r²SCAN predicts that MgGa2P2 (space group P63/mmc) has a daylight through a 10 nm film of 47 %, a width of hyperbolic range of 0.05 eV and a mean interband ε2 from 800 to 2500 nm of 0.14.
r²SCAN predicts that CaMgPd2Ga2 (space group P-3m1) has a daylight through a 10 nm film of 39 %, a width of hyperbolic range of 0.00 eV and a mean interband ε2 from 800 to 2500 nm of 25.